Rh2InSn (space group P4/mmm) was studied in DFT-r2SCAN, where its volume of the conventional unit cell equals 66.68 Å³, its number of atoms in the cell equals 4 and its volume per atom equals 16.67 Å³.
TaMo2SiC4 (space group P3m1) was studied in DFT-HSE06, where its volume of the conventional unit cell equals 96.76 Å³ and its number of formula units Z equals 1.
Within DFT-r2SCAN, tetragonal TlLa4Se3 (space group I4/mmm) is found to have a volume of the conventional unit cell of 485.6 Å³ and a number of atoms in the cell of 16.
tetragonal RbAgMgCl4 (space group I4mm) was studied in PET-OMat-S (machine-learned potential), where its volume of the conventional unit cell (Z = 2) equals 397.6 Å³.
Within SevenNet-0 (machine-learned potential), Ga2Ge2O7 (space group C2/m) is found to have a volume of the conventional unit cell of 257.8 Å³ and a number of atoms in the cell of 22.
cubic Mn2TaN4 (space group Fd-3m) was studied in DFT-r2SCAN, where its volume of the conventional unit cell (56 atoms) equals 596.4 Å³.
orthorhombic TlZnCl3 (space group Pnma) was studied in r2SCAN+rVV10, where its volume of the conventional unit cell equals 471.4 Å³ and its number of formula units Z equals 4.
Within DFT-r2SCAN, tetragonal CuSi2 (space group I-4m2) is found to have a volume of the conventional unit cell of 909.9 Å³ and a number of formula units Z of 18.
Within DFT-r2SCAN, monoclinic ordered GaSb0.25As0.75 (space group Cm) is found to have a volume of the conventional unit cell of 387.7 Å³ and a number of atoms in the cell of 16.
Within DFT-HSE06, tetragonal TiNb3V2Bi2 (space group I4mm) is found to have a volume of the conventional unit cell of 289.1 Å³ and a number of atoms in the cell of 16.
hexagonal Gd3Rh9Sn3Si2 (space group P-62m) was studied in PBE+U, where its volume of the conventional unit cell (Z = 1) equals 296.8 Å³.
NbNi2Cu2 (space group Cmcm) was studied in r2SCAN-L, where its volume of the conventional unit cell (20 atoms) equals 250.0 Å³.